Calculated properties

AgIBr2 (space group C2/m, No. 12) / r²SCAN+rVV10 / electron effective mass: 0.30 electron masses
Mn(SeO3)2 (space group P21/c) / r²SCAN+U / shear modulus: 28.8 GPa / Young's modulus: 69.9 GPa / Poisson ratio: 0.22 / density: 4.07 g/cm³ / hydrostatic bulk modulus: 36.3 GPa / universal anisotropy index: 4.1
AgSnSbSe3 (space group P2_1/m, No. 11) / r²SCAN+rVV10 shifted to the HSE06 gap / refractive index at 589 nm (at 50° from a): 4.03 / refractive index at 589 nm (at 39° from c): 5.02 / refractive index at 589 nm (along b): 5.74
CaSnS2F (space group P4/nmm, No. 129) / r²SCAN+rVV10 / bulk modulus: 57 GPa
HfPdAuGa (space group F-43m), 197Au Mössbauer spectrum / r2SCAN / quadrupole splitting (Au): 0.00 mm/s
AgAuO2 (space group P21/c), interstitial Ag, in equilibrium with the phases into which the crystal would decompose / r²SCAN with HSE06 band edges / formation energy with Fermi level at valence band top (charge 0): 1.74 eV
NiAu2F8 (space group P2_1/c, No. 14), for T = 600 K / r²SCAN+U / median speed (heat carriers along the worst direction): 0.94 km/s / median lifetime (heat carriers along the worst direction): 3.9 ps
BaMnIrO6 (space group P312, No. 149) / HSE06 / sizes of the largest moments within atomic spheres (Mn): 2.63 μB / sizes of the largest moments within atomic spheres (Ir): 1.18 μB / sizes of the largest moments within atomic spheres (O): 0.20 μB
CuMg2(PO4)2 (space group P-1, No. 2) / r2SCAN / shear modulus: 50.1 GPa / Young's modulus: 127 GPa / Poisson ratio: 0.27 / density: 3.50 g/cm³ / hydrostatic bulk modulus: 86.9 GPa / universal anisotropy index: 1.0
ordered inverse spinel MgGa2O4(100) slab (space group P4_122, No. 91) / r2SCAN / surface energy: 1.70 J/m²
Fm-3m Pd(100) on Pnna GeAsSe(001) / r²SCAN+rVV10 with HSE06 band edges (remark: this method failed a lab check: a barrier's change between two metals on one substrate) / electron barrier: 1.11 eV / hole barrier: 1.17 eV
La2AgGa3Al4 (space group P-4m2, No. 115) / r2SCAN / bulk modulus: 79 GPa
C18H14FNO4 (space group P21) / r²SCAN+rVV10 / nearest neighbours (C–H): 1.08 Å / nearest neighbours (C–O): 1.22 Å / nearest neighbours (C–F): 1.36 Å / nearest neighbours (C–C): 1.37 Å / nearest neighbours (C–N): 1.40 Å
Ga2SiO (space group I-42d, No. 122) / SevenNet-l3i5 (machine-learned potential) / volume: 16.8 Å³ per atom
SnSe (space group Fmm2, No. 42) / r²SCAN+rVV10 / electrons per atom (filled shells, Sn 5s): 1.8 / band centre from the Fermi level (filled shells, Sn 5s): -6.32 eV / electrons per atom (filled shells, Sn 5p): 1.8 / electrons per atom (filled shells, Se 4p): 4.5 / band centre from the Fermi level (filled shells, Se 4p): -3.31 eV
amorphous Al78B10Li7Si5 oxide / r²SCAN+rVV10 (remark: a learned potential made the glass) / density: 2.92 g/cm³
Sr3MgSi2O8 (space group P-3m1) / r2SCAN / formation energy: -3.25 eV per atom; vs lab value: Sr3MgSi2O8 (P21/c): formation enthalpy -1058.9 kcal/mol (298 K)
Mg7Ag2Ga (space group P3m1, No. 156) / r2SCAN / shear modulus: 19.4 GPa / Young's modulus: 51.4 GPa / Poisson ratio: 0.32 / density: 3.54 g/cm³ / hydrostatic bulk modulus: 48.0 GPa / universal anisotropy index: 1.0
C8H10N8O4Zn2 (space group C2/c) / HSE06 / calculated least direct gap: 5.38 eV / calculated band gap with spin-orbit coupling: 5.38 eV
FrAmO2(NO3)3 (space group R-3c, No. 167) / r2SCAN / other spins edge below the valence band top: 0.08 eV / other spins edge above the conduction band bottom: 0.83 eV
Ca2Zn7F18 (space group P-1, No. 2) / r2SCAN / formation energy: -2.90 eV per atom
SnIrO4 (space group Cmmm, No. 65) / r2SCAN / mean spins with what they induce (Ir): 0.91 μB
Sn3PtSSe7 (space group Cm, No. 8) / rev-vdW-DF2 / volume: 25.1 Å³ per atom
SrSnVF6 (space group P-31c, No. 163) / r²SCAN+U / formation energy: -3.10 eV per atom